WMoSe₄ (tungsten molybdenum selenide) (P6̄m2), T/K = 600 by r2SCAN+rVV10 → median vg of heat-carrying phonons along the direction of lowest κ 1.3 km/s, median heat-carrier lifetime in the least thermally conductive direction 49 ps
Mg₄Te₃Se (R3m), electrons in the conduction band by r2SCAN+SOC → Seebeck coefficient α for a doping density of 1e+18/cm³ at 300 K -309 μV/K, Seebeck coefficient α for a doping density of 1e+19/cm³ at 300 K -133 μV/K, Seebeck coefficient α for a doping density of 1e+20/cm³ at 300 K -36 μV/K
intermetallic Ta₂NbAu (P4/mmm) by DFT-r2SCAN → density of states at the Fermi energy 0.81 per eV per atom
chalcopyrite zinc germanium diphosphide by r2SCAN+rVV10 → total magnetic moment per atom 0.00 μB per atom
SrMg2N2 (Pnma) by DFT-HSE06 → calculated direct band gap 3.15 eV, density 3.91 g/cm^3, energy relative to the most stable decomposition products 47 meV/atom
Ta₄GaC₂As (P6̄m2), in the Ta₄SnC₂As lattice by DFT-PBEsol → bulk resistivity at room temperature 22.0 micro-ohm cm
CoIr₂Te₄ (cobalt iridium telluride) (Fd3̄m) by DFT-r2SCAN (remark: the magnetic order is undecided) → largest atom-resolved magnetic moment 2.02 μ_B, magnetization 0.00 T
Bi₃Rh₃O₁₁ (bismuth rhodium oxide) (P3̄m1) by DFT-r2SCAN → density 8.92 g/cm^3, energy relative to the most stable decomposition products 102 meV/atom, cohesive energy 4.21 eV/atom, D(EF) 0.49 per eV per atom
VWMo2Si8 (Cmm2) by DFT (LDA) → electronic DOS in a window of about ±0.4 eV centered on the Fermi energy 0.269 states/eV per atom
Ti₄AsInN₂ (P6̄m2) by DFT-PBEsol → lowest zone-center optical phonon frequency (negative if imaginary) 78.29 1/cm, basal-plane resistivity due to electron-phonon scattering at 300 K 37.74 micro-ohm cm, phonon-limited electrical resistivity ρc at 300 K 40.53 micro-ohm cm, electron-phonon mass enhancement parameter λ 0.277, electronic mean free path ℓ at 300 K 6.688 nm
NiRh2Se4 (C2/m), (20-1) surface, ending in Se over Rh, Se and Ni by DFT-r2SCAN → directionally averaged tensile surface stress 1.3 N/m
YbCuSi (ytterbium copper silicide) (P6₃/mmc) by DFT-r2SCAN → magnitude of the Yb spin magnetic moment with spin-orbit coupling 0.26 μ_B